PbTiO2S (P4/mmm) by MACE-MPA-0+D3(BJ) (machine-learned potential) => cell volume V (Z = 1) 76.05 Å³
rock-salt zinc selenide by r2SCAN+rVV10 => unit-cell volume 148.2 Å³, number of formula units Z 4
AsGa4PSb2 (No. 25) by DFT (PBEsol) => volume of the unit cell 198.1 Å³, number of formula units Z 1
CaGeTe2 (No. 123) by PET-OMAD-S (machine-learned potential) => unit cell volume 114.4 Å³, number of formula units Z 1, volume per atom 28.60 Å³
AlIr3Pr2 (No. 194) by DFT (r2SCAN) => unit cell volume 226.9 Å³, number of atoms in the cell 12
FePtGa2 (P21) by DFT (r2SCAN) => unit-cell volume 114.2 Å³, number of formula units Z 2
CNa2O7SiSn (No. 11) by SevenNet-0 (machine-learned potential) => cell volume (24 atoms) 331.8 Å³, volume per atom 13.83 Å³
CNbTi (No. 109) by r2SCAN+SOC => cell volume (Z = 8) 326.8 Å³, volume per atom 13.62 Å³
PdTa2 (No. 129) by MS-PBEl => unit-cell volume (6 atoms) 100.3 Å³
Mn4OsSi (No. 10) by SevenNet-0 (machine-learned potential) => conventional cell volume 70.68 Å³, number of formula units Z 1, volume per atom 11.78 Å³
SrMg2P2 (I4/mmm) by DFT (r2SCAN) => conventional cell volume 226.8 Å³, number of formula units Z 2, volume per atom 22.68 Å³
Rb2KP (F-43m) by LAK => cell volume (16 atoms) 530.7 Å³